1. H6PtSr2 in Cmce: r2SCAN meta-GGA energy above hull 0.0 meV/atom, cohesive energy 3.26 eV/atom, density 5.75 g/cm³, formation energy with spin-orbit coupling -0.666 eV/atom